Calculated properties

Ba1 Mg1 N2 Na2 O8 (space group P-3, no. 147) was studied in PBE, where its C44 equals 41.17 GPa, its ω_max(Γ) of the simulation cell equals 1038 cm^-1, its Voigt-Reuss-Hill Poisson ratio ν_VRH equals 0.261, its aggregate compressional wave velocity VP equals 5.735 km/s, its aggregate shear-wave velocity VS equals 3.263 km/s and its Debye temperature from elastic constants equals 474.9 K.